WFeAl in I4mm by r²SCAN -> resistivity times mean free path along worst axis 24.1 ×10⁻¹⁶ Ω m²
BaSrPI in R3m by r²SCAN+rVV10 -> field gradient Vzz (Ba) 2.43 ×10²¹ V/m², field gradient's asymmetry (Ba) 0.00, quadrupole coupling size (Ba) 13.9 MHz, highest NQR line (Ba) 6.94 MHz, field gradient Vzz (Sr) 3.54 ×10²¹ V/m², field gradient's asymmetry (Sr) 0.00
ScB12C2 in Imma, No. 74 by HSE06 -> sizes of the largest moments within atomic spheres (Sc) 0.34 μB
Y2CuZn4Al3 in P-4m2 by r²SCAN -> plasma frequency 5.18 eV, rms Fermi velocity 7.52 ×10⁵ m/s, resistivity times mean free path 14.4 ×10⁻¹⁶ Ω m², lowest plasma frequency 4.94 eV, highest plasma frequency 5.30 eV, resistivity times mean free path along best axis 13.5 ×10⁻¹⁶ Ω m²